Simulation summary

According to r2SCAN, Zr4AlN2 (space group Cmcm) has a DOS at the Fermi level of 0.37 per eV per atom. At the r2SCAN level, HfZr2Pd4Sb4 (space group I-42m) shows a √⟨u²⟩ per Cartesian component for Hf at 0 K of 0.030 Å, a √⟨u²⟩ per Cartesian component for Zr at 0 K of 0.035 Å, a √⟨u²⟩ per Cartesian component for Pd at 0 K of 0.036 Å and a √⟨u²⟩ per Cartesian component for Sb at 0 K of 0.035 Å. According to r2SCAN+U, CoMn2TiO6 (space group R3) has a bulk-to-shear modulus ratio of 2.52, a longitudinal acoustic velocity of 7.54 km s⁻¹, a transverse speed of sound of 3.84 km s⁻¹, a Debye sound velocity vD of 4.30 km s⁻¹, a Debye temp. of 588 K and a minimum lattice thermal conductivity κ_min of 1.8 W/mK. At the r2SCAN level, TiPt4Zn2Ga (space group P4/mmm) shows an optical dielectric constant (real part, 633 nm) of 3.6 and an ε2 at 633 nm of 19. According to r2SCAN with HSE06 band edges, Cu vacancy in YCuOSe (space group P4/nmm) (in the growth that favours it most) has a defect formation energy ΔHD,q (q = 0, EF = EV) of 0.69 eV and a defect formation energy ΔHD,q (q = -1, EF = EV) of 0.74 eV. According to r2SCAN+U, Sr4MnSnO8 (space group P4/mmm) has a shear modulus of elasticity of 77.7 GPa, a Young modulus of 195 GPa, a lateral contraction ratio ν of 0.25, a theoretical density of 5.57 g/cm³, a bulk modulus B of 131 GPa and an A^U of 0.08. According to r2SCAN, Sc2Ni9Sn (space group P4/mmm) has an ε2^inter(3 eV) of 15 and an ε2^inter(5 eV) of 7.9. According to PBEsol, Cd2Pb3S3Se2 (space group Imm2) has a mh* (harmonic average over directions) of 1.637 m_0. At the r2SCAN level, Ti6Mo5Ni (space group Cmmm) shows a mean Bader atomic volume of titanium of 10.4 Å^3, a mean Bader atomic volume of molybdenum of 20.6 Å^3 and a mean Bader atomic volume of nickel of 17.7 Å^3. According to HSE06, CdAlBiTe (space group Pca21) (temperature: 300) has a lattice thermal conductivity along the c axis at 300 K (BTE, HSE06) of 4.33 W/mK. According to r2SCAN+rVV10 shifted to the HSE06 gap, Sr6Se5 (space group C2/m) has a n(0) of 2.53, an ε∞ of 6.42, an optical constant n at 589 nm of 2.14, a long-wavelength refractive-index anisotropy of 0.015, a birefringence at 589 nm of 0.352 and a lowest photon energy with direct absorption coefficient α_dir ≥ 1 μm⁻¹ of 0.92 eV. At the r2SCAN+U level, CoAs2O6 (space group P-31m) shows a calculated bandgap energy of 3.16 eV. According to r2SCAN with HSE06 band edges, W on Si's site in 3C-SiC (space group F-43m) has a zero-phonon line (ZPL) for hole capture at q = +1 of 1.29 eV, a lattice reorganization energy λ (h⁺ capture, initial q = +1) of 0.27 eV, a mean phonon energy of the q → q + 1 hole-capture transition with q = +1 of 93 meV and a luminescence band maximum for radiative capture of a hole by the defect with charge +1 of 1.02 eV. At the r2SCAN level, AgIn3 (space group R-3m) shows an E_f of 0.01 eV atom⁻¹. According to HSE06+SOC, negative charge carriers (e⁻) in BiTa2O6F (space group Imma) has a S (300 K, doping 1e+18 cm⁻³) of -460 μV K⁻¹, a S (300 K, doping 1e+19 cm⁻³) of -267 μV K⁻¹, a S (300 K, doping 1e+20 cm⁻³) of -109 μV K⁻¹ and a S (300 K, doping 1e+21 cm⁻³) of -60 μV K⁻¹. At the r2SCAN level, Pb5ZnGa6S15 (space group Ama2) shows an E_f of -0.80 eV atom⁻¹. At the r2SCAN shifted to the HSE06 gap level, thallium(I) formate (TlHCO2) (space group Pnna) shows a refractive index at 589 nm for light polarized along a of 1.90, a refractive index along the b axis at 589 nm of 1.85 and a refractive index for 589 nm light polarised parallel to the c-axis of 1.92. At the PBEsol level, Li3CaRu2Ga6 (space group R3m) shows a mean atomic volume of 16.6 Å^3/atom. At the r2SCAN level, PaSc3Tc3 (space group R3m) shows a Bader partial charge averaged over Pa sites of 0.59 e, a Bader partial charge averaged over Sc sites of 1.41 e and a Bader partial charge averaged over Tc sites of -1.60 e. According to r2SCAN+SOC, negative charge carriers (e⁻) in delafossite AgScO2 (space group R-3m) has a S (600 K, doping 1e+18 cm⁻³) of -556 μV K⁻¹, a S (600 K, doping 1e+19 cm⁻³) of -359 μV K⁻¹, a S (600 K, doping 1e+20 cm⁻³) of -175 μV K⁻¹ and a S (600 K, doping 1e+21 cm⁻³) of -66 μV K⁻¹. At the r2SCAN level, BaMg2Sn2 (space group P4/nmm) shows an occupation n_5p per Ba atom of 6.0, an EF-referenced center of mass of the occupied Ba 5p partial DOS of -13.98 eV, an occupation n_5s per Sn atom of 1.7, an EF-referenced center of mass of the occupied Sn 5s partial DOS of -7.18 eV, an occupation n_5p per Sn atom of 4.0 and an EF-referenced center of mass of the occupied Sn 5p partial DOS of -1.94 eV. At the HSE06 level, Pd3PtTe8 (space group C2/m) shows a calculated bandgap energy of 0.00 eV. At the PET-OMAD-S (machine-learned potential) level, SnHf2SiO8 (space group Cmmm) shows a frequency of the lowest Γ-point optical mode (negative values denote imaginary frequencies) of 74.68 cm-1, an average lattice thermal conductivity at 300 K of 16.09 W/mK and a mean κ_lat of the monoisotopic crystal at T = 300 K of 16.26 W/mK. According to r2SCAN+D3(BJ), ordered InSe0.75S0.25 (space group R3m) (+1% strain along [11-20], no Poisson relaxation) has a frequency of the lowest Γ-point optical mode (negative values denote imaginary frequencies) of 17.98 cm-1.